With r2SCAN, we obtain for CoPt5 [No. 123] a unit cell volume (Z = 1) of 88.01 Å³.
With r2SCAN, we obtain for Hf3Sn [No. 194] a unit-cell volume of 171.8 Å³ and a number of formula units Z of 2.
Calculations on Ta3V5Ru16ZnSi7 [No. 119] with r2SCAN yield a volume of the conventional unit cell (Z = 2) of 856.3 Å³ and a volume per atom of 13.38 Å³.
With r²SCAN+rVV10, we obtain for C12H34Gd2N2O26P4 [No. 2] a cell volume (Z = 1) of 736.8 Å³.
Calculations on LiScSn3O8 [P63mc] with HSE06 yield a unit-cell volume (26 atoms) of 320.6 Å³.
Calculations on Cd3Zn2S5 [No. 119] with Stillinger-Weber (force field) yield a cell volume V of 453.1 Å³ and a number of formula units Z of 2.
With PBEsol, we obtain for YCu2O4 [No. 88] a volume of the conventional unit cell of 300.2 Å³ and a number of formula units Z of 4.
Calculations on Zr3Ga2 [No. 127] with PBE yield a unit-cell volume of 200.7 Å³ and a number of atoms in the cell of 10.